DFT results

Mg2GeO4 (space group No. 74), at 600 K by r2SCAN -> phonon thermal conductivity 9.3 W/(m·K), lattice thermal conductivity κl in the absence of isotopic disorder 9.3 W/(m·K), lattice thermal conductivity at a grain size of 100 nm 6.4 W/(m·K), phonon thermal diffusivity 2.5 mm²/s, heat capacity at constant volume (Cv) 3.65 MJ/(m³ K), heat-capacity-weighted phonon–phonon linewidth in per cent of frequency 2.9
Mg2FeF6 (space group No. 136), at 300 K by r²SCAN+U -> κph ∥ a 9.8 W/(m·K), κph ∥ b 9.8 W/(m·K), lattice thermal conductivity along [001] 11 W/(m·K)
Mn3CrO6 (space group No. 148), at 300 K by r²SCAN+U -> phonon thermal conductivity 7.4 W/(m·K), lattice thermal conductivity κl in the absence of isotopic disorder 7.4 W/(m·K), lattice thermal conductivity at a grain size of 100 nm 4.4 W/(m·K), phonon thermal diffusivity 2.4 mm²/s, heat capacity at constant volume (Cv) 3.06 MJ/(m³ K), heat-capacity-weighted phonon–phonon linewidth in per cent of frequency 1.8
Au2TeS (space group No. 8), at 600 K by r²SCAN+rVV10 -> phonon thermal conductivity 2.2 W/(m·K), lattice thermal conductivity κl in the absence of isotopic disorder 2.2 W/(m·K), lattice thermal conductivity at a grain size of 100 nm 1.8 W/(m·K), phonon thermal diffusivity 1.3 mm²/s, heat capacity at constant volume (Cv) 1.69 MJ/(m³ K), heat-capacity-weighted phonon–phonon linewidth in per cent of frequency 2.7
YF3 (space group Cmcm), at 600 K by r2SCAN -> phonon thermal conductivity 3.1 W/(m·K), lattice thermal conductivity κl in the absence of isotopic disorder 3.1 W/(m·K), lattice thermal conductivity at a grain size of 100 nm 2.8 W/(m·K), phonon thermal diffusivity 0.95 mm²/s, heat capacity at constant volume (Cv) 3.32 MJ/(m³ K), heat-capacity-weighted phonon–phonon linewidth in per cent of frequency 5.8
YScTeO6 (space group No. 163), at 600 K by r2SCAN -> κph ∥ a 5.1 W/(m·K), κph ∥ b 5.1 W/(m·K), lattice thermal conductivity along [001] 3.9 W/(m·K)
AgSbTeO6 (space group P-31c), at 600 K by r2SCAN -> phonon thermal conductivity 2.0 W/(m·K), lattice thermal conductivity κl in the absence of isotopic disorder 2.0 W/(m·K), lattice thermal conductivity at a grain size of 100 nm 1.9 W/(m·K), phonon thermal diffusivity 0.73 mm²/s, heat capacity at constant volume (Cv) 2.76 MJ/(m³ K), heat-capacity-weighted phonon–phonon linewidth in per cent of frequency 3.7
FeVAsO6 (space group No. 102), at 600 K by r²SCAN+U -> phonon thermal conductivity 6.4 W/(m·K), lattice thermal conductivity κl in the absence of isotopic disorder 6.4 W/(m·K), lattice thermal conductivity at a grain size of 100 nm 5.1 W/(m·K), phonon thermal diffusivity 1.7 mm²/s, heat capacity at constant volume (Cv) 3.86 MJ/(m³ K), heat-capacity-weighted phonon–phonon linewidth in per cent of frequency 3.8
Ga2SeS2 (space group No. 109), at 600 K by r²SCAN+rVV10 -> κph ∥ a 1.9 W/(m·K), κph ∥ b 1.9 W/(m·K), lattice thermal conductivity along [001] 1.8 W/(m·K)
In2Se3 (space group Imm2), at 600 K by r²SCAN+rVV10 -> phonon thermal conductivity 1.1 W/(m·K), lattice thermal conductivity κl in the absence of isotopic disorder 1.1 W/(m·K), lattice thermal conductivity at a grain size of 100 nm 0.93 W/(m·K), phonon thermal diffusivity 0.76 mm²/s, heat capacity at constant volume (Cv) 1.41 MJ/(m³ K), heat-capacity-weighted phonon–phonon linewidth in per cent of frequency 5.4
Sc2CrVO6 (space group No. 146), at 600 K by r²SCAN+U -> κph ∥ a 6.9 W/(m·K), κph ∥ b 6.9 W/(m·K), lattice thermal conductivity along [001] 6.1 W/(m·K)
breyite (CaSiO3), at 300 K by r2SCAN -> phonon thermal conductivity 3.0 W/(m·K), lattice thermal conductivity κl in the absence of isotopic disorder 3.0 W/(m·K), lattice thermal conductivity at a grain size of 100 nm 2.4 W/(m·K), phonon thermal diffusivity 1.3 mm²/s, heat capacity at constant volume (Cv) 2.25 MJ/(m³ K), heat-capacity-weighted phonon–phonon linewidth in per cent of frequency 2.0; vs experimental value: thermal conductivity = 2.6 W/(m K) (wollastonite, ceramic)